crystal  symmetry  system  theory  remark  result
chalcopyrite CuBSe₂  -  substitutional Co impurity at the Cu site (Co(Cu))  r2SCAN with HSE06 band edges  -  unpaired electrons (charge +1) 3; unpaired electrons (charge 0) 2; unpaired electrons (charge -1) 1
HfSiSe  P4/nmm  +2% biaxial strain parallel to (100)  DFT-r2SCAN  doubtful  energy relative to the unstrained cell 7.769 meV/atom
orthorhombic CuGeO₃  -  -  HSE03  not the ground state  magnetic moment 0.20 μB/atom
FePS  P21/c  N on S's site, in the growth that favours it most  r2SCAN with HSE06 band edges  -  formation energy with Fermi level in mid gap 2.71 eV
amorphous Sb14Si10Te61Se15  -  -  r2SCAN+rVV10  a learned potential made the glass  density 5.25 g/cm³
CaBiTiNbO6  R3  -  DFT-r2SCAN  -  bulk modulus 185 GPa
ordered BaTe₀.₇₅Se₀.₂₅  Cmmm  -  DFT-HSE06  -  calculated band gap 2.33 eV
Li₂AgCu₂  I4/mmm  -  DFT-HSE06  -  volume 14.0 Å³/atom